DFT results

Q: What does r2SCAN give for In2PtRhBa (space group P4/nmm, tetragonal)?
A: The ρ × λ (worst axis) is 36.5 ×10⁻¹⁶ Ω m².

Q: What does r²SCAN with HSE06 band edges give for a Ge vacancy in Cu2SrGeSe4 (space group Ama2, orthorhombic) (in the growth limit that most favours this defect) (remark: further charges may be stable)?
A: The defect formation energy ΔHD,q (q = +2, EF = EV) is 2.06 eV, the defect formation energy ΔHD,q (q = +1, EF = EV) is 2.72 eV, the defect formation energy ΔHD,q (q = 0, EF = EV) is 3.54 eV, the defect formation energy ΔHD,q (q = -2, EF = EV) is 4.62 eV, the defect formation energy ΔHD,q (q = -3, EF = EV) is 6.10 eV and the defect formation energy ΔHD,q (q = -4, EF = EV) is 7.95 eV.

Q: What does r2SCAN give for Fe6Si (space group R-3m, rhombohedral)?
A: The mean Fe Bader volume is 11.2 Å^3 and the mean Si Bader volume is 13.4 Å^3.

Task: estimate the r2SCAN result for In5ZnSc2 (space group Amm2, orthorhombic).
Answer: elastic tensor component C11 99.1 GPa, elastic tensor component C12 52.5 GPa, elastic tensor component C13 52.4 GPa, elastic tensor component C22 96.2 GPa, elastic tensor component C23 53.6 GPa and elastic tensor component C33 102 GPa

Task: estimate the r2SCAN result for the interface between B2Ti2O7 and GaN (remark: a learned potential made the glass).
Answer: density of the insulating layer 2.40 g/cm^3 and gate dielectric optical permittivity ε_opt 3.13

Q: What does r²SCAN+rVV10 give for suolunite (Ca2Si2O5(OH)2·H2O)?
A: The formation energy from the elements is -2.48 eV/atom.

Task: estimate the PBEsol result for La3Y3Li3Mg2Al (space group Imm2) (on the lattice of La3Y3Zn3Mg2Al).
Answer: minimum optical phonon frequency ω_min at the Γ point (imaginary modes negative) 43.83 1/cm

Q: What does r2SCAN give for V2ZnMgBaO8 (space group Iba2, orthorhombic)?
A: The CBM effective mass is 3.20 m_e.

Q: What does r²SCAN+SOC give for CuGa3As2Te2 (space group P-4m2) (remark: The undoped crystal's own electrons and holes change the coefficient by 10 μV/K or more up to 10¹⁹ per cm³ at 600 K and up to 10¹⁹ at 900 K, and the second set's often at heavier doping and lower temperature too. Those values, of which some even have their sign reversed, hang on the gap, and on giving electrons and holes the same relaxation time. r2SCAN usually makes a gap too narrow. HSE06 gives these bands a gap of 0.80 eV)?
A: The Seebeck coefficient S of the undoped material at 300 K is -346 uV/K, the Seebeck coefficient S of the undoped material at 600 K is -216 uV/K and the Seebeck coefficient S of the undoped material at 900 K is -172 uV/K.

Task: estimate the PBEsol result for Co4Mn3 (space group I4/mmm, tetragonal).
Answer: theoretical Eg 0.00 eV

Q: What does HSE06 give for MgCu2O4 (space group Pbcm, orthorhombic)?
A: The theoretical Eg is 1.93 eV.

Task: estimate the r²SCAN+U result for FeTiP2O8 (space group P21/m, monoclinic).
Answer: Fe-site Vzz 11.0 ×10²¹ V/m², EFG asymmetry parameter η at the Fe site 0.04, Ti-site Vzz 5.43 ×10²¹ V/m², EFG asymmetry parameter η at the Ti site 0.67, Ti quadrupolar coupling constant CQ (absolute value) 32.4 MHz and max. NQR freq. (Ti) 6.62 MHz

Task: estimate the r²SCAN+rVV10 result for RuRhBiO6 (space group Pc, monoclinic) (spin-unpolarized).
Answer: ρ 8.14 g/cm^3, cohesive energy 4.69 eV/atom and Fermi-level density of states 0.611 per eV per atom

Q: What does r2SCAN give for SrPtZn2Sn (space group Imm2)?
A: The Sr-site Vzz is 4.69 ×10²¹ V/m², the EFG asymmetry parameter η at the Sr site is 0.00, the Sr quadrupolar coupling constant CQ (absolute value) is 34.6 MHz, the max. NQR freq. (Sr) is 5.76 MHz, the Sn-site Vzz is -8.36 ×10²¹ V/m² and the EFG asymmetry parameter η at the Sn site is 0.69.

Q: What does PBEsol give for Mo-site Pb in Al2Mo3Ti3 (space group R32, rhombohedral) (1 out of 12)?
A: The energy of substitution is 0.83 eV.

Q: What does r2SCAN give for Ga12Zr36O12N (space group Pm, monoclinic) (spin-unpolarized)?
A: The formation energy from the elements is -1.51 eV/atom.

Q: What does r2SCAN give for YPdAl4Ge2 (space group R-3m)?
A: The per-atom electron population of the occupied Ge(4s) states is 1.3, the occupied Ge 4s band centre relative to EF is -9.12 eV, the per-atom electron population of the occupied Ge(4p) states is 3.2 and the occupied Ge 4p band centre relative to EF is -3.09 eV.

Task: estimate the r2SCAN result for NiMg3Ca (space group Cmmm, orthorhombic).
Answer: Ni quadrupolar coupling constant CQ (absolute value) 8.99 MHz and max. NQR freq. (Ni) 4.52 MHz

Q: What does r2SCAN give for AlAcTeO6 (space group P-31c, trigonal)?
A: The CBM effective mass is 0.54 m_e.

Q: What does r2SCAN give for Pd2IrRh (space group R3m, rhombohedral)?
A: The average interband dielectric loss factor ε″ over the 800–2500 nm band is 80.

Q: What does r²SCAN+SOC give for mobile electrons in SnCdTl2Te4 (space group I-42m, tetragonal) (remark: The undoped crystal's own electrons and holes change the coefficient by 10 μV/K or more up to 10¹⁸ per cm³ at 600 K and up to 10¹⁹ at 900 K, and the second set's often at heavier doping and lower temperature too. Those values hang on the gap, and on giving electrons and holes the same relaxation time. r2SCAN usually makes a gap too narrow. HSE06 gives these bands a gap of 0.68 eV)?
A: The largest ratio of power factor to scattering time at 300 K with a thermopower of at least 100 μV/K in magnitude is 11 ×10¹⁰ W/(m K² s).

Task: estimate the r2SCAN result for RhAl6 (space group Cmcm).
Answer: formation energy from the elements -0.35 eV/atom

Q: What does r2SCAN give for Ru4YB4 (space group P42/n, tetragonal)?
A: The elastic tensor component C16 is 6.0 GPa.

Q: What does PBEsol give for NiGaO3 (space group P63/mmc) (+0.5% biaxial strain in the (11-20) plane)?
A: The minimum optical phonon frequency ω_min at the Γ point (imaginary modes negative) is 87.76 1/cm.

Task: estimate the r2SCAN result for Al3In2N5 (space group Pna21, orthorhombic).
Answer: formation energy from the elements -1.00 eV/atom

Task: estimate the r2SCAN result for Mg4Ag5Sn (space group P4/mmm).
Answer: real dielectric function ε1(633 nm) -21 and imaginary part of the dielectric function at 633 nm 23

Task: estimate the r2SCAN result for Pd3Pt3B2 (space group Cmcm).
Answer: R(450 nm) 50 %, R(550 nm) 52 %, R(633 nm) 56 % and R(650 nm) 57 %

Q: What does HSE06+D3(BJ) give for Zr3HfSTe7 (space group P3m1, trigonal) (at 4.5 gigapascals)?
A: The theoretical Eg is 0.00 eV.

Q: What does r²SCAN+SOC give for holes in the valence band of NaCsS (space group P4/nmm, tetragonal)?
A: The Seebeck coefficient α for a doping density of 1e+18/cm³ at 300 K is 585 uV/K, the Seebeck coefficient α for a doping density of 1e+19/cm³ at 300 K is 390 uV/K, the Seebeck coefficient α for a doping density of 1e+20/cm³ at 300 K is 214 uV/K and the Seebeck coefficient α for a doping density of 1e+21/cm³ at 300 K is 110 uV/K.

Q: What does r²SCAN with HSE06 band edges give for Ga-site Mg in GaPSeS3 (space group P1, triclinic) (in the growth limit that most favours this defect) (remark: further charges may be stable)?
A: The formation energy with the Fermi level at midgap is 0.63 eV.

Task: estimate the r²SCAN+U+rVV10 result for CsTlMnBr4 (space group P21/m).
Answer: E(VB) − E(VB−1) in the spin channel of the valence-band maximum 0.06 eV

Q: What does r²SCAN+rVV10 give for AuSbS3 (space group Pmmm, orthorhombic)?
A: The net magnetization is 0.00 Bohr magnetons per atom.